First-principles data

r2SCAN meta-GGA gives CoIrO4 (space group Cmmm) an enthalpy of formation of -1.06 eV/atom.